Computed values

Ta2ZnC (R3m) was studied in DFT-PBEsol, where its lowest optical phonon at the zone centre (negative if imaginary) equals 110.0 cm⁻¹.
monoclinic VFe (No. 11) was studied in DFT-PBEsol (remark: not the ground state; doubtful: the cells may differ in a second way, such as a distortion that only some of them made, so their differences needn't come from the stated change), where its lowest optical phonon at the zone centre (negative if imaginary) equals 147.7 cm⁻¹.
SrPbCdO2ICl (Cm) was studied in MACE-MPA-0 (machine-learned potential), where its lowest optical phonon at the zone centre (negative if imaginary) equals 51.39 cm⁻¹.
Within vdW-DF-C09, cubic rubidium hexafluorotantalate (No. 225) is found to have a lowest optical phonon at the zone centre (negative if imaginary) of -62.95 cm⁻¹.
rhombohedral Co₃Ag₃O₄ (No. 166) was studied in PET-OMat-S (machine-learned potential) (remark: not the ground state), where its lowest optical phonon at the zone centre (negative if imaginary) equals 18.03 cm⁻¹.
tetragonal Zr₂InAl (No. 123) (ε_biax = +1% in the (100) plane) was studied in DFT-HSE06, where its lowest optical phonon at the zone centre (negative if imaginary) equals 96.58 cm⁻¹.
Within PET-OMAD-S (machine-learned potential), orthorhombic ScInN₂ (No. 38) is found to have a lowest optical phonon at the zone centre (negative if imaginary) of 120.8 cm⁻¹.
Within DFT (LDA), monoclinic nickel diarsenide (No. 15) is found to have a lowest optical phonon at the zone centre (negative if imaginary) of 28.78 cm⁻¹.
triclinic Sr₄ZrPb₃O₁₂ (No. 2) ((010) biaxial strain, ε_∥ = +1.6%, ε_⊥ = 0) was studied in DFT-PBEsol, where its lowest optical phonon at the zone centre (negative if imaginary) equals 63.93 cm⁻¹.
Within HSEsol, orthorhombic NbZr₂C (No. 63) (ε_biax = +3% in the (010) plane) is found to have a lowest optical phonon at the zone centre (negative if imaginary) of -54.02 cm⁻¹.
Within DFT-r2SCAN, orthorhombic MgZn₄S₃Te₂ (No. 44) is found to have a lowest optical phonon at the zone centre (negative if imaginary) of 42.22 cm⁻¹.
Within DFT-PBEsol, thortveitite (Sc2Si2O7) (C2/m) (-1.2% biaxial strain in the (001) plane) is found to have a lowest optical phonon at the zone centre (negative if imaginary) of 138.2 cm⁻¹, a mean electronic relative permittivity of 3.595 and a long-wavelength refractive index (mean over directions) of 1.896. Experiment gives unstrained Sc2Si2O7 (thortveitite, C2/m) a refractive index of 1.793 (single crystal, at 589 nm, middle principal value).